Simulation summary

## Rb₂IrO₄ (space group I4/mmm, no. 139)
DFT-r2SCAN results
unit cell volume: 220.2 Å³
number of atoms in the cell: 14

## wurtzite InP (space group P63mc)
PET-OMAD-S (machine-learned potential) results
unit-cell volume (Z = 2): 101.7 Å³

## NaPt3B2 (space group P6/mmm)
DFT-r2SCAN results
cell volume V: 81.60 Å³
number of atoms in the cell: 6

## SrCaPd8Sn4 (space group I422)
DFT-r2SCAN results
unit cell volume: 559.9 Å³
number of formula units Z: 2
volume per atom: 20.00 Å³